DFT results

r2SCAN+U predicts that Ni2O3 (Ia-3) has a K0 of 187 GPa.